[GGA-PBEsol] PtAgCuAl [Pmmm]: unit-cell volume (4 atoms) = 56.72 Å³
[PET-MAD-S 1.6 (machine-learned potential)] Sn3Si [P-4m2]: unit cell volume = 125.0 Å³, number of formula units Z = 1
[r²SCAN-L] trigonal Te: unit cell volume (3 atoms) = 110.6 Å³
[PET-OMat-S (machine-learned potential)] ZrCoGa5 [P4/mmm]: unit-cell volume = 114.6 Å³, number of formula units Z = 1
[r²SCAN] YC [F-43m]: volume of the conventional unit cell (Z = 4) = 161.9 Å³
[GGA-PBE] B2Al3AsSb4 [Imm2]: unit-cell volume (20 atoms) = 482.1 Å³, volume per atom = 24.11 Å³
[GGA-PBE] TaPd2 [Immm]: cell volume (Z = 2) = 95.34 Å³
[GGA-PBEsol] Li2PtH4 [I4/mmm]: volume of the conventional unit cell = 127.5 Å³, number of atoms in the cell = 14, volume per atom = 9.107 Å³
[GGA-PBEsol] 4H-ZnS [P63mc]: volume of the conventional unit cell = 153.7 Å³, number of formula units Z = 4
[r²SCAN] rock-salt AgCl [Fm-3m]: unit cell volume = 170.5 Å³, number of atoms in the cell = 8, volume per atom = 21.31 Å³
[LDA] PbGeSeO6 [P312]: unit cell volume (9 atoms) = 112.5 Å³
[r²SCAN+SOC] ZrSF2 [P4/mmm]: cell volume V (Z = 1) = 85.01 Å³
[GGA-PBEsol] CsSnBiBr6 [P312]: volume of the conventional unit cell = 384.8 Å³, number of formula units Z = 1
[GGA-PBE] Ga6N5P [Cm]: unit cell volume = 314.1 Å³, number of formula units Z = 2, volume per atom = 13.09 Å³
[MACE-MPA-0 (machine-learned potential)] Cs2SnH6 [P-3m1]: cell volume V = 177.0 Å³, number of formula units Z = 1
[r²SCAN] La2Ni4PtGe3 [P-4m2]: unit cell volume (Z = 1) = 171.9 Å³
[r²SCAN] LiBaB8 [P4/nmm]: unit cell volume = 620.4 Å³, number of atoms in the cell = 60
[HSE] BaAg2SiSe4 [I-42m]: unit cell volume (16 atoms) = 424.2 Å³, volume per atom = 26.51 Å³
[PBE+D3] rock-salt CdSe: unit cell volume = 182.7 Å³, number of formula units Z = 4
[vdW-DF-cx] Li2Ba7Cd2P12O40 [P-1]: cell volume V (Z = 1) = 857.2 Å³
[PBE+U] MnNiVO4 [Cmcm]: unit cell volume = 337.7 Å³, number of atoms in the cell = 28
[HSE] Ga5N3P2 [R3m]: cell volume (hexagonal axes, Z = 3) = 439.7 Å³, volume per atom = 14.66 Å³
[GGA-PBEsol] ordered Hg0.2Zn0.8S0.4Te0.6 [R3m]: volume of the conventional unit cell (hexagonal axes) = 764.3 Å³, number of atoms in the cell = 30, volume per atom = 25.48 Å³
[r²SCAN+U] Ag2FeCl4 [I-42m]: cell volume = 394.1 Å³, number of formula units Z = 2
[PET-MAD-S 1.6 (machine-learned potential)] perovskite SrTaNO2: unit cell volume = 259.2 Å³, number of atoms in the cell = 20, volume per atom = 12.96 Å³
[r²SCAN] LaGa6 [I4/mmm]: unit cell volume = 555.0 Å³, number of atoms in the cell = 28
[GGA-PBEsol] TaOF2 [P4/mmm]: cell volume = 63.55 Å³, number of formula units Z = 1, volume per atom = 15.89 Å³
[PET-OMAD-S (machine-learned potential)] CuCd2InSe4 [Cm]: unit cell volume (16 atoms) = 416.4 Å³
[PET-OMAD-S (machine-learned potential)] ZrSi3C2Ge2 [P3m1]: volume of the unit cell = 119.1 Å³, number of formula units Z = 1, volume per atom = 14.89 Å³
[GGA-PBE] Li2AuBi [Fm-3m]: volume of the unit cell (16 atoms) = 298.2 Å³
[r²SCAN] TiFe [Pm-3m]: unit cell volume (2 atoms) = 25.36 Å³, volume per atom = 12.68 Å³
[GGA-PBE] MgMn6Ga2Sn4 [P6/mmm]: unit cell volume (Z = 1) = 218.1 Å³